{"compound": "cobalt gallium selenide (CoGa2Se4)", "space_group": "I-42m, no. 121", "method": "GGA-PBEsol", "total magnetic moment [μB/formula unit]": 0.00}
{"compound": "copper scandium molybdenum oxide (Cu18Sc17MoO36)", "space_group": "P-3m1, no. 164", "method": "r2SCANh", "remark": "the magnetic order is undecided", "net magnetic moment [μB/formula unit]": 3.00}
{"compound": "FeCrTi2Si2O10", "space_group": "C2", "method": "r2SCAN+U", "total spin moment [μB per formula unit]": 0.00}
{"compound": "monoclinic CuF2", "space_group": "P21/c, no. 14", "method": "r2SCAN meta-GGA", "remark": "in its own antiferromagnetic order", "total magnetic moment per formula unit [μB]": 0.00}
{"compound": "osmium selenide (OsSe6)", "space_group": "P1, no. 1", "method": "r2SCAN+rVV10", "magnetic moment [μB per formula unit]": 0.00}
{"compound": "intermetallic Y10RuAg3", "space_group": "P63/mmc, no. 194", "method": "r2SCAN meta-GGA", "total magnetic moment per formula unit [Bohr magnetons]": 0.67}
{"compound": "cerium yttrium phosphide (Ce5YP6)", "space_group": "C2/m, no. 12", "method": "r2SCAN meta-GGA", "magnetic moment [μB/formula unit]": 4.43}
{"compound": "YTiNbO6", "space_group": "P21/c", "method": "HSE06 hybrid DFT", "magnetic moment [μB per formula unit]": 0.00}
{"compound": "Pa2Pu2S7", "space_group": "Cm", "method": "r2SCAN meta-GGA", "net magnetic moment [μB/formula unit]": 12.0}
{"compound": "lanthanum copper chromium oxide (La4CuCrO8)", "space_group": "P4/mmm, no. 123", "method": "r2SCAN meta-GGA", "total moment μ_tot [μB per formula unit]": 0.00}
{"compound": "FeAlF5", "space_group": "Immm", "method": "PBE+U", "remark": "other calculations of this phase find no net moment", "magnetic moment per formula unit [μB]": 4.00}
{"compound": "Bi4GeS7", "space_group": "P-3m1, no. 164", "method": "HSE06+D3", "magnetic moment per formula unit [μB]": 0.00}
{"compound": "terbium selenide (Tb4Se5)", "space_group": "I4/m, no. 87", "method": "r2SCAN+rVV10", "remark": "4f moments left out", "magnetic moment [μB/formula unit]": 0.00}
{"compound": "Mn2SiTe4", "space_group": "I-4", "method": "r2SCAN+rVV10", "total magnetic moment per formula unit [μB]": 0.00}
{"compound": "calcium nickel oxide (CaNi4O8)", "space_group": "R-3m, no. 166", "method": "optB86b-vdW+U", "remark": "other calculations of this phase find no net moment", "total spin moment [μB/formula unit]": 2.00}
{"compound": "intermetallic Sc2W7In", "space_group": "P4/nmm, no. 129", "method": "GGA-PBE", "total magnetic moment [μB per formula unit]": 0.00}
{"compound": "zinc aluminum sulfide (ZnAl2S4)", "space_group": "R3m, no. 160", "method": "r2SCANh", "net magnetic moment [μB/formula unit]": 0.00}
{"compound": "magnesium mercury indium telluride (Mg4Hg2In2Te)", "space_group": "I4/mmm, no. 139", "method": "r2SCAN meta-GGA", "total magnetic moment [μB per formula unit]": 0.00}
{"compound": "InBP2", "space_group": "I-42d, no. 122", "method": "r2SCAN+rVV10", "total magnetic moment per formula unit [μB]": 0.00}
{"compound": "intermetallic Co3Ga", "space_group": "Pm-3m, no. 221", "method": "r2SCAN meta-GGA", "total magnetic moment per formula unit [μB]": 5.02}
{"compound": "NiCr2ZrO6", "space_group": "Pc", "method": "r2SCAN+U", "total spin moment per formula unit [μB]": 4.0}
{"compound": "UGeTe4", "space_group": "Cmc21", "method": "HSE06+D3", "total magnetic moment [μB per formula unit]": 0.00}
{"compound": "intermetallic Li2PtAu", "space_group": "P4/mmm, no. 123", "method": "GGA-PBEsol", "magnetic moment per formula unit [μB]": 0.00}
{"compound": "intermetallic YMnAl", "space_group": "Imma, no. 74", "method": "r2SCAN meta-GGA", "net moment per formula unit [μB]": 0.00}
{"compound": "intermetallic CoZn2In", "space_group": "Cmcm, no. 63", "method": "r2SCAN meta-GGA", "net magnetic moment [μB per formula unit]": 0.00}
{"compound": "titanium vanadium oxide (Ti2VO6)", "space_group": "C2/m, no. 12", "method": "r2SCAN+rVV10", "net magnetic moment [μB/formula unit]": 0.00}
{"compound": "lutetium copper selenide (LuCuSe2)", "space_group": "P2/m, no. 10", "method": "r2SCAN meta-GGA", "total moment μ_tot [μB per formula unit]": 0.00}
{"compound": "CaSr3Ba6Ge4N12", "space_group": "P1, no. 1", "method": "HSE06 hybrid DFT", "magnetic moment [μB/formula unit]": 0.00}
{"compound": "U2Ir2Sn", "space_group": "P4/mbm", "method": "rVV10", "remark": "other calculations of this phase find no net moment", "net moment per formula unit [μB]": 2.72}
{"compound": "intermetallic YMn2Hg", "space_group": "R3m, no. 160", "method": "AM05", "remark": "doubtful: a missing or small moment may come from starting with too little spin, or none", "magnetic moment [μB/formula unit]": 0.00}
{"compound": "KFe(HSO4)(SO4)·2H2O", "space_group": "P1", "method": "r2SCAN+U", "net moment per formula unit [μB]": 4.00}
{"compound": "potassium sodium nickel oxide (KNa2NiO3)", "space_group": "Cmcm, no. 63", "method": "PBE+U", "net magnetic moment [μB/formula unit]": 0.00}